First-principles data

Q: What does r2SCAN meta-GGA give for O on P's site next to Zn on In's site in zinc-blende InP [F-43m]?
A: The binding energy for (O(P)–Zn(In))^{0} from O(P)^{+1} + Zn(In)^{-1} (positive means attraction) is 0.62 eV.

Q: What does HSE06 hybrid DFT give for C(B)-O(N) in c-BN?
A: The binding energy for Fermi energy at the valence band edge (positive means attraction) is -1.57 eV, the binding energy for Fermi energy at mid-gap (positive means attraction) is -0.53 eV and the binding energy for neutral pair from neutral constituents (positive means attraction) is 3.12 eV.